Computed values

DFT (r2SCAN) gives Ba3Sc2O5F2 [I4/mmm] a molar heat capacity at constant volume at 50 K of 62 J/(mol K), a molar heat capacity at constant volume at 100 K of 139 J/(mol K), a molar heat capacity at constant volume at 200 K of 222 J/(mol K), a molar heat capacity at constant volume at 298 K of 256 J/(mol K), a molar heat capacity at constant volume at 600 K of 287 J/(mol K) and a molar heat capacity at constant volume at 1000 K of 294 J/(mol K).
DFT (r2SCAN) gives Ag3AsS4 [Pmn21] a molar heat capacity at constant volume at 50 K of 77.6 J/(mol K), a molar heat capacity at constant volume at 100 K of 125.6 J/(mol K), a molar heat capacity at constant volume at 200 K of 170.4 J/(mol K), a molar heat capacity at constant volume at 298 K of 184.8 J/(mol K), a molar heat capacity at constant volume at 600 K of 195.2 J/(mol K) and a molar heat capacity at constant volume at 1000 K of 198.4 J/(mol K).
DFT (r2SCAN) gives LiDyS2 [R-3m, no. 166] a molar heat capacity at constant volume at 50 K of 22.4 J/(mol K), a molar heat capacity at constant volume at 100 K of 56.0 J/(mol K), a molar heat capacity at constant volume at 200 K of 84.4 J/(mol K), a molar heat capacity at constant volume at 298 K of 92.4 J/(mol K), a molar heat capacity at constant volume at 600 K of 98.0 J/(mol K) and a molar heat capacity at constant volume at 1000 K of 99.2 J/(mol K).
DFT (r2SCAN) predicts that pyrochlore Nd2Pt2O7 has a molar heat capacity at constant volume at 50 K of 35 J/(mol K), a molar heat capacity at constant volume at 100 K of 87 J/(mol K), a molar heat capacity at constant volume at 200 K of 165 J/(mol K), a molar heat capacity at constant volume at 298 K of 210 J/(mol K), a molar heat capacity at constant volume at 600 K of 254 J/(mol K) and a molar heat capacity at constant volume at 1000 K of 267 J/(mol K).
DFT (r2SCAN) predicts that Chevrel-phase Mo3S4 has a molar heat capacity at constant volume at 50 K of 25.9 J/(mol K), a molar heat capacity at constant volume at 100 K of 74.2 J/(mol K), a molar heat capacity at constant volume at 200 K of 132.3 J/(mol K), a molar heat capacity at constant volume at 298 K of 152.6 J/(mol K), a molar heat capacity at constant volume at 600 K of 168.7 J/(mol K) and a molar heat capacity at constant volume at 1000 K of 172.2 J/(mol K).
r²SCAN+U gives MgFeCr4O8 [Cm, no. 8] a molar heat capacity at constant volume at 50 K of 18 J/(mol K), a molar heat capacity at constant volume at 100 K of 70 J/(mol K), a molar heat capacity at constant volume at 200 K of 183 J/(mol K), a molar heat capacity at constant volume at 298 K of 251 J/(mol K), a molar heat capacity at constant volume at 600 K of 319 J/(mol K) and a molar heat capacity at constant volume at 1000 K of 337 J/(mol K).
DFT (r2SCAN) predicts that Ge3P4 [P-43m, no. 215] has a molar heat capacity at constant volume at 50 K of 32.9 J/(mol K), a molar heat capacity at constant volume at 100 K of 78.4 J/(mol K), a molar heat capacity at constant volume at 200 K of 133.7 J/(mol K), a molar heat capacity at constant volume at 298 K of 153.3 J/(mol K), a molar heat capacity at constant volume at 600 K of 168.7 J/(mol K) and a molar heat capacity at constant volume at 1000 K of 172.2 J/(mol K).
DFT (r2SCAN) gives MgCN2 (magnesium cyanamide) [R-3m, no. 166] a molar heat capacity at constant volume at 50 K of 4.0 J/(mol K), a molar heat capacity at constant volume at 100 K of 21.2 J/(mol K), a molar heat capacity at constant volume at 200 K of 49.6 J/(mol K), a molar heat capacity at constant volume at 298 K of 63.6 J/(mol K), a molar heat capacity at constant volume at 600 K of 82.0 J/(mol K) and a molar heat capacity at constant volume at 1000 K of 90.8 J/(mol K).
r²SCAN+rVV10 predicts that Rb2CuCl4 (rubidium tetrachlorocuprate) [Cmce, no. 64] has a molar heat capacity at constant volume at 50 K of 78.4 J/(mol K), a molar heat capacity at constant volume at 100 K of 129.5 J/(mol K), a molar heat capacity at constant volume at 200 K of 160.3 J/(mol K), a molar heat capacity at constant volume at 298 K of 167.3 J/(mol K), a molar heat capacity at constant volume at 600 K of 172.9 J/(mol K) and a molar heat capacity at constant volume at 1000 K of 174.3 J/(mol K).
r²SCAN+rVV10 predicts that Tl2MnSnTe4 [I-42m, no. 121] has a molar heat capacity at constant volume at 50 K of 125.6 J/(mol K), a molar heat capacity at constant volume at 100 K of 169.6 J/(mol K), a molar heat capacity at constant volume at 200 K of 190.4 J/(mol K), a molar heat capacity at constant volume at 298 K of 195.2 J/(mol K), a molar heat capacity at constant volume at 600 K of 198.4 J/(mol K) and a molar heat capacity at constant volume at 1000 K of 199.2 J/(mol K).
r²SCAN+U predicts that monoclinic bismuth chromite (BiCrO3) has a molar heat capacity at constant volume at 50 K of 19.0 J/(mol K), a molar heat capacity at constant volume at 100 K of 42.0 J/(mol K), a molar heat capacity at constant volume at 200 K of 79.5 J/(mol K), a molar heat capacity at constant volume at 298 K of 98.5 J/(mol K), a molar heat capacity at constant volume at 600 K of 117.0 J/(mol K) and a molar heat capacity at constant volume at 1000 K of 122.0 J/(mol K).
DFT (r2SCAN) gives PbIn2S4 [Pnma, no. 62] a molar heat capacity at constant volume at 50 K of 58.8 J/(mol K), a molar heat capacity at constant volume at 100 K of 110.6 J/(mol K), a molar heat capacity at constant volume at 200 K of 151.9 J/(mol K), a molar heat capacity at constant volume at 298 K of 163.8 J/(mol K), a molar heat capacity at constant volume at 600 K of 171.5 J/(mol K) and a molar heat capacity at constant volume at 1000 K of 173.6 J/(mol K).